Simulation summary

With RPBE, we obtain for La3PbSb4Se4S8 (100) in No. 1 (remark: on the S side of (100), O next to La, H to La and S) an Ea(H2O(g) dissociative adsorption, RPBE) of 0.31 eV.